We ran r2SCAN+U and HSE06 on Rb$_7$GdFe$_6$O$_2$(PO$_4$)$_8$ (P$\bar{1}$) and found that its static permittivity is 11.7.
We ran PBEsol on ordered Ga$_{0.4}$Al$_{0.6}$As (I$\bar{4}$m2) (remark: doubtful) and found that its static permittivity is 13.0.
We ran r²SCAN on Zn$_3$BeS$_4$ (R3m) and found that its static permittivity is 8.4.
When Cu$_2$MnTi$_2$O$_8$ (Pmn2$_1$) is calculated with r2SCAN+U, with HSE06's ε∞, the static permittivity is 19.5.
We ran HSE06+D3 on TeSe$_2$ (R$\bar{3}$m) and found that its static permittivity is 317.8.
When Cu$_2$BeGeTe$_4$ (I$\bar{4}$) is calculated with r2SCAN and r2SCAN+rVV10, the static permittivity is 15.3.
When Sc$_2$GeSnO$_6$ (R3) is calculated with r²SCAN, the static permittivity is 42.9.
When CaCdAsH (P6$_3$mc) (+1.5% strain along [11$\bar{2}$0], no Poisson relaxation) is calculated with GAM (remark: doubtful), the static permittivity is 24.9.